| compound | space group | system | theory | static dielectric constant | lab value |
|---|---|---|---|---|---|
| rutile TiO2 | P4_2/mnm, No. 136 | 6 GPa | GGA-PBE | 407 | TiO2 (rutile, P42/mnm) at ambient pressure: static permittivity = 114 (pigment) |
| rhombohedral LaAlO3 | - | - | GGA-PBEsol | 27 | static permittivity = 23 (perovskite) |